First-principles data

At the r2SCAN+rVV10 level, BaPdSe2 [Cmcm] shows an entropy of lattice vibrations at 50 K of 29.2 J/(mol K), an entropy of lattice vibrations at 100 K of 72.0 J/(mol K), an entropy of lattice vibrations at 200 K of 131.2 J/(mol K), an entropy of lattice vibrations at 298 K of 168.8 J/(mol K), an entropy of lattice vibrations at 600 K of 237.2 J/(mol K) and an entropy of lattice vibrations at 1000 K of 288.0 J/(mol K).